DFT results

formula, space group, case, theory, remark, theoretical band gap [eV]
orthorhombic Ba8Mn8O23, "Amm2, no. 38", -, HSE06, -, 3.27
InGaB2P4, Amm2, -, HSE06, doubtful, 0.75
NpTi2O6, C2/m, -, r2SCAN+U, -, 1.89
trigonal ordered In0.875Ga0.125Te0.375Se0.625, "P3m1, no. 156", +1.5% biaxial strain in the (0001) plane, HSE06+D3, -, 0.50
rhombohedral FeNb2V3, "R-3m, no. 166", +0.8% biaxial strain in the (0001) plane, SCAN+rVV10, -, 0.00
(010)-oriented monoclinic InY8Zn2 surface, "C2/m, no. 12", 7.7 Å film, HSE06, -, 0.00
cubic iron(III) fluoride, "Pm-3m, no. 221", -, HSE06, -, 5.58
Rb2NaCeBr6, P21/c, -, r2SCAN+U, -, 2.14
MgAgHf2Zr2Pd2, P4mm, 3 + 3 superlattice, MS-PBEl, -, 0.00
Hf3NiAl3Si2, P-62m, -, r2SCAN, -, 0.00
monoclinic Cm2AuP2O, "C2/m, no. 12", -, HSE06, -, 0.08
Na2YCuF8, P-1, -, HSE06, -, 3.66
tetragonal scheelite BVO, "I4_1/a, no. 88", -3% biaxial strain in the (110) plane, PBEsol, -, 1.90
C2H6N4S, P-1, -, r2SCAN+rVV10, -, 4.76
rhombohedral Be3HgS3Se, "R3m, no. 160", -, HSE06, -, 2.26
orthorhombic Ag5AuPd6, "Cmmm, no. 65", -, r2SCAN, -, 0.00